Simulation summary

Formula & Space group & Case & Method & Remark & Result \\
\hline
Y$_2$Pt$_3$Al$_4$Si & P$\bar{4}$m2, tetragonal & - & r²SCAN & - & CIELAB lightness L* 79; CIELAB a* -1; CIE 1976 b* coordinate 7; C*$_{ab}$ 7 \\
Ag$_3$InAl$_2$Se$_6$ & I$\bar{4}$, tetragonal & - & r²SCAN+SOC & The undoped crystal's own electrons and holes change the coefficient by 10 μV/K or more up to 10¹⁸ per cm³ at 900 K, and the second set's often at heavier doping and lower temperature too. Those values hang on the gap, and on giving electrons and holes the same relaxation time. r2SCAN usually makes a gap too narrow. HSE06 gives these bands a gap of 1.75 eV & n$_i$(900 K) 2.3e+16 cm⁻³ \\
LaRhI & P$\bar{3}$m1, trigonal & - & r²SCAN & - & volume per atom 32.7 Å³ per atom \\
Ba$_2$OTe & P4/nmm, tetragonal & - & r²SCAN & without LO-TO splitting & ω$_{max}$(Γ) 372 1/cm \\
CuAgCdGeS3Se & P1 & - & BEEF-vdW & - & volume per atom 23.3 Å³ per atom \\
Mg11Ni4In9 & Cmmm & - & r²SCAN & - & ρλ along the worst axis 13.9 ×10⁻¹⁶ Ω m² \\
NH$_4$Sm(C$_2$O$_4$)(SO$_4$)·H$_2$O & P2$_1$/c, monoclinic & - & r²SCAN+rVV10 & - & V$_{zz}$ at the N nucleus -0.81 ×10²¹ V/m²; N quadrupolar asymmetry parameter η$_Q$ 0.43; N quadrupolar coupling magnitude 0.401 MHz; N NQR frequency ν$_{NQR}$ (highest line) 0.344 MHz; V$_{zz}$ at the S nucleus -1.11 ×10²¹ V/m²; S quadrupolar asymmetry parameter η$_Q$ 0.86 \\
ScRh$_2$Al & Fm$\bar{3}$m, cubic & - & r²SCAN & - & interband part of Im ε(ω) at a photon energy of 0.5 eV 64; interband part of Im ε(ω) at a photon energy of 0.75 eV 59; interband part of Im ε(ω) at a photon energy of 1 eV 44; interband part of Im ε(ω) at a photon energy of 1.25 eV 32; interband part of Im ε(ω) at a photon energy of 1.5 eV 27; interband part of Im ε(ω) at a photon energy of 2 eV 16 \\
Mn$_6$O$_{11}$F & C2, monoclinic & - & r²SCAN+U & - & magnetic moment per atom 0.00 μB/atom \\
C$_{10}$H$_{10}$CdI$_2$N$_{10}$ & P$\bar{1}$, triclinic & - & r²SCAN+rVV10 & - & mean Bader atomic volume of cadmium 21.1 Å3; mean Bader atomic volume of carbon 8.5 Å3; mean Bader atomic volume of nitrogen 14.4 Å3; mean Bader atomic volume of hydrogen 5.3 Å3; mean Bader atomic volume of iodine 55.4 Å3 \\
Tl3BS3 & P21/m & N on S's site, site 2e at 0.33 0.25 0.57, in the growth that favours it most & r²SCAN with HSE06 band edges & - & energy of formation for net charge +1 with the electron chemical potential at the VBM 2.97 eV; energy of formation for net charge 0 with the electron chemical potential at the VBM 3.49 eV; energy of formation for net charge -1 with the electron chemical potential at the VBM 4.10 eV \\
Ca2AuSb & Fm-3m & - & vdW-DF3-opt2 & - & volume per atom 25.7 Å³ per atom \\
Cu$_3$VTe$_3$S & R3m, rhombohedral & vanadium-on-Cu antisite defect, in the growth regime where the defect forms most readily & r²SCAN with HSE06 band edges & - & energy of formation for net charge +2 with the electron chemical potential at the VBM 2.10 eV; energy of formation for net charge +1 with the electron chemical potential at the VBM 1.52 eV; energy of formation for net charge 0 with the electron chemical potential at the VBM 1.78 eV; energy of formation for net charge -1 with the electron chemical potential at the VBM 2.56 eV; energy of formation for net charge -2 with the electron chemical potential at the VBM 3.67 eV \\
Cd(0001)/CdF$_2$(111) (fluorite structure) stack & - & - & r²SCAN+rVV10 & - & equilibrium interfacial distance d$_0$ 2.57 angstrom \\
ordered Hf$_{0.5}$Zr$_{0.5}$SnS$_4$ & P2$_1$/m, monoclinic & (2+2) SL & r²SCAN+D3(BJ) & - & ρ$_{calc}$ 4.606 g/cm3; mean nearest-neighbour (NN) spacing 2.548 angstrom; unit-cell edge length a 6.383 angstrom; b 3.644 angstrom; c-axis length 23.67 angstrom; ∠(a, c) of the conventional cell 91.12 ° \\
Cs3La2YTe6 & C2/m & - & r²SCAN+rVV10 & - & hole effective mass along the a axis 0.54 m_0; hole effective mass along the b axis 0.55 m_0; hole effective mass perpendicular to the ab plane 3.0 m_0 \\
Mo$_x$W$_{1-x}$Se$_2$ (x = 0.5)/MoTe$_2$ vdW heterojunction & - & - & HSE06 with r²SCAN's spin-orbit shift & - & theoretical band gap E$_g$ of MoTe$_2$ 1.367 eV; theoretical band gap E$_g$ of Mo$_{0.5}$W$_{0.5}$Se$_2$ 1.759 eV \\
kesterite-type Cu$_2$ZnSnSe$_4$ & - & - & GW (G0W0@HSE06) & - & quasiparticle weight at the valence band maximum 0.73; QP weight at the CBM 0.78 \\
NbSe$_2$Cl$_2$ & P$\bar{1}$, triclinic & temperature: 600 K & r²SCAN+rVV10 & - & phonon thermal conductivity 2.2 W m-1 K-1; isotope-pure lattice thermal conductivity (LTC) 2.2 W m-1 K-1; lattice thermal conductivity κ$_L$ for 100 nm grains 1.7 W m-1 K-1; lattice contribution to the thermal diffusivity 1.3 mm²/s; isochoric heat capacity per unit volume 1.71 MJ/(m³ K); heat-capacity-weighted relative anharmonic linewidth (% of phonon frequency) 3.2 \\
Ca$_4$NTe$_2$ & I4/mmm, tetragonal & - & r²SCAN+rVV10 & - & Re(ε) at 633 nm 2.9; Im(ε) at 633 nm 0.73 \\
K$_3$Ta(O$_2$)$_4$ & I$\bar{4}$2m, tetragonal & - & r²SCAN shifted to the HSE06 gap & - & direct optical absorption onset E$_{onset}$ at 1 μm⁻¹ 5.79 eV; theoretical blueshift of the absorption onset from the bandgap 0.33 eV; direct optical absorption onset E$_{onset}$ at 10 μm⁻¹ 6.00 eV; direct absorption coefficient at 589 nm 0.00 per μm; ideal solar cell efficiency η (thickness L = 0.5 μm, direct absorption) 0.0 % \\
(11$\bar{2}$0)-oriented In$_3$Te surface & R$\bar{3}$m, rhombohedral & thickness t = 6.2 Å & HSE03+SOC & doubtful: it includes the strain energy of another functional's geometry & E$_{surf}$ 0.26 J m-2 \\
RbLiCoSe2 & I-4m2 & on the lattice of RbLiCdSe2 & PBEsol & - & polycrystalline transverse sound velocity 1.558 km s⁻¹; elastic-constant Debye temperature T$_D$ 172.8 K \\
LiTl$_2$GdCl$_6$ & P$\bar{1}$, triclinic & - & r²SCAN+rVV10 & - & opposite-spin valence band edge below the VBM 0.01 eV; conduction band edge splitting ΔE$_c$ between spin channels 0.41 eV \\